DFT results

| compound | symmetry | system | functional | remark | conduction band minimum below the vacuum level [eV] | experimental value |
|---|---|---|---|---|---|---|
| rhombohedral ErNaSe2 | R-3m, No. 166 | (10-14)-oriented surface, Se termination above NaEr, from the bulk band edges | r²SCAN | 4f levels left out | 2.94 | - |
| Na3GaF6 | P21/c | (001) surface, ending in Na over F, from the bulk band edges | r²SCAN | - | 0.84 | - |
| monoclinic LaGeS3 | P21/c, No. 14 | (10-2)-oriented surface, S termination above La, from the bulk band edges | HSE06 | - | 2.66 | - |
| orthorhombic rhodium vanadate | Cmcm, No. 63 | (112)-oriented surface, 2 O termination above O, from the bulk band edges | r²SCAN | - | 5.72 | - |
| SnAlBaH | - | (11-20)-oriented film, film thickness ~11 Å, plane indexed on the ordered lattice | r²SCAN | - | 3.48 | - |
| tetragonal ordered AgIn0.5Ga0.5S2 | I-4, No. 82 | (101)-oriented surface, S termination above In, from the bulk band edges | r²SCAN | - | 4.86 | - |
| alpha-bismuth telluride | - | (01-111)-oriented surface, Te (out of BiTe) termination above Bi (out of BiTe) and Te, from the bulk band edges | r2SCAN+rVV10 | - | 4.31 | Bi2Te3 (R-3m): surface electron affinity 5.2 eV |
| orthorhombic LaSi3N5 | P212121, No. 19 | (001)-oriented surface, N termination above LaSiN, from the bulk band edges | r²SCAN | - | 1.52 | - |